First-principles data

Within r2SCAN meta-GGA, hexagonal Ni6PtSb in P-6m2 is found to have a convex hull distance ΔE_hull of 63 meV per atom, a cohesion energy of 4.58 eV atom⁻¹, a DOS at EF of 1.36 per eV per atom, a bare linear specific-heat coefficient γb of 25.60 mJ/(mol K²), a D_calc of 11.38 g/cc and a formation energy with SOC of -0.056 eV atom⁻¹.
Within r2SCAN meta-GGA, cubic Hf3ZrN4 in Pm-3m is found to have a convex hull distance ΔE_hull of 51 meV per atom, a cohesion energy of 7.38 eV atom⁻¹, a DOS at EF of 0.31 per eV per atom, a bare linear specific-heat coefficient γb of 5.84 mJ/(mol K²), a D_calc of 12.11 g/cc and a formation energy with SOC of -1.888 eV atom⁻¹.
Within PBEsol+DMFT, tetragonal PtTiGeSi in P4mm is found to have a γel of 7.556 mJ/(mol K²).
monoclinic CaMg5Sn6 in C2/m was studied in r2SCAN meta-GGA, where its convex hull distance ΔE_hull equals 123 meV per atom, its cohesion energy equals 2.69 eV atom⁻¹, its DOS at EF equals 0.26 per eV per atom, its bare linear specific-heat coefficient γb equals 7.3 mJ/(mol K²), its D_calc equals 4.82 g/cc and its formation energy with SOC equals -0.176 eV atom⁻¹.
Within r2SCAN meta-GGA, La2FeCo2 in Immm is found to have a convex hull distance ΔE_hull of 202 meV per atom, a cohesion energy of 4.32 eV atom⁻¹, a DOS at EF of 0.80 per eV per atom, a bare linear specific-heat coefficient γb of 9.35 mJ/(mol K²) and a D_calc of 7.43 g/cc.
monoclinic La8RhPt2 in C2/m was studied in r2SCAN meta-GGA, where its convex hull distance ΔE_hull equals 42 meV per atom, its cohesion energy equals 5.03 eV atom⁻¹, its DOS at EF equals 0.92 per eV per atom, its bare linear specific-heat coefficient γb equals 23.9 mJ/(mol K²), its D_calc equals 7.41 g/cc and its formation energy with SOC equals -0.633 eV atom⁻¹.
orthorhombic Co4Ni in Immm (biaxial ε∥ = -2%, (100) plane) was studied in PBEsol+DMFT, where its γel equals 61.05 mJ/(mol K²).
Within PBEsol+DMFT, NiCu2Sn in Amm2 (on the lattice of AgCu2Sn) is found to have a γel of 7.152 mJ/(mol K²).
Within DFT (PBEsol), Li2PdAl in F-43m is found to have a lowest optical phonon frequency at Γ (imaginary shown as negative) of 204.7 cm⁻¹, a mean coefficient of linear thermal expansion at room temperature of 16.87 10⁻⁶/K, a Grüneisen parameter at room temperature of 1.456, a Cp (300 K) of 88.28 J/(mol K) and a standard entropy at 298.15 K of 99.24 J/(mol K).
Ti4MoIr3 in I4/mmm was studied in r2SCAN meta-GGA, where its convex hull distance ΔE_hull equals 0.0 meV per atom, its cohesion energy equals 6.58 eV atom⁻¹, its DOS at EF equals 0.51 per eV per atom, its bare linear specific-heat coefficient γb equals 9.60 mJ/(mol K²), its D_calc equals 12.01 g/cc and its formation energy with SOC equals -0.861 eV atom⁻¹.
orthorhombic Mg3Pd3Sn in Cmmm was studied in r2SCAN meta-GGA, where its convex hull distance ΔE_hull equals 49 meV per atom, its cohesion energy equals 3.55 eV atom⁻¹, its DOS at EF equals 0.36 per eV per atom, its bare linear specific-heat coefficient γb equals 5.88 mJ/(mol K²), its D_calc equals 6.68 g/cc and its formation energy with SOC equals -0.593 eV atom⁻¹.
Within r2SCAN meta-GGA, PbCeCuS4 in P21/m is found to have a convex hull distance ΔE_hull of 48 meV per atom, a cohesion energy of 4.33 eV atom⁻¹, a DOS at EF of 0.37 per eV per atom, a bare linear specific-heat coefficient γb of 6.09 mJ/(mol K²), a D_calc of 5.92 g/cc and a formation energy with SOC of -1.080 eV atom⁻¹.
Within r2SCAN meta-GGA, trigonal Nb3Mn8Ga in P3m1 is found to have a convex hull distance ΔE_hull of 66 meV per atom, a cohesion energy of 4.04 eV atom⁻¹, a DOS at EF of 0.76 per eV per atom, a bare linear specific-heat coefficient γb of 21.6 mJ/(mol K²) and a D_calc of 7.62 g/cc.
Within r2SCAN meta-GGA, tetragonal SrNiRhGe2 in P4/nmm is found to have a convex hull distance ΔE_hull of 27 meV per atom, a cohesion energy of 4.59 eV atom⁻¹, a DOS at EF of 0.41 per eV per atom, a bare linear specific-heat coefficient γb of 4.85 mJ/(mol K²) and a D_calc of 7.34 g/cc.
Within r²SCAN+rVV10, rhombohedral Tl4Pu3ZrS8 in R-3m is found to have a convex hull distance ΔE_hull of 36 meV per atom, a cohesion energy of 4.66 eV atom⁻¹, a DOS at EF of 0.47 per eV per atom, a bare linear specific-heat coefficient γb of 17.8 mJ/(mol K²), a D_calc of 7.61 g/cc and a formation energy with SOC of -1.411 eV atom⁻¹.
SnSb2Te4 in R-3m was studied in r²SCAN+rVV10, where its isochoric molar heat capacity at 50 K equals 109.2 J/(mol K), its isochoric molar heat capacity at 100 K equals 152.6 J/(mol K), its isochoric molar heat capacity at 200 K equals 168.7 J/(mol K), its isochoric molar heat capacity at 298 K equals 172.2 J/(mol K), its isochoric molar heat capacity at 600 K equals 173.6 J/(mol K) and its isochoric molar heat capacity at 1000 K equals 174.3 J/(mol K).